Within r2SCAN+rVV10, C10H4Br2N4S4 (P21/c) is found to have an energy above hull of 381 meV/atom, a cohesive energy of 4.82 eV/atom and a density of 2.19 g/cm³.
orthorhombic Sc$_{2}$GaP (Cmcm, #63) (+0.5% equibiaxial strain in (001)) was studied in hybrid DFT (HSE06), where its density of states within about 0.2 eV of the Fermi level equals 0.371 states/eV per atom, its energy relative to the unstrained cell equals 0.541 meV/atom and its mean in-plane stress, positive in tension equals 0.860 GPa.
Within r2SCAN with HSE06 band edges, O on Se's site in RuSe2 (Pa-3) (in the growth that favours it most) (remark: further charges may be stable) is found to have a formation energy with Fermi level at valence band top (charge +4) of 0.59 eV, a formation energy with Fermi level at valence band top (charge +3) of 0.73 eV, a formation energy with Fermi level at valence band top (charge +1) of 1.52 eV and a formation energy with Fermi level at valence band top (charge 0) of 1.88 eV.
A neutral missing nitrogen atom in inverse perovskite Sc$_{3}$InN (N-rich) was studied in DFT (r2SCAN), where its defect formation energy equals 5.30 eV.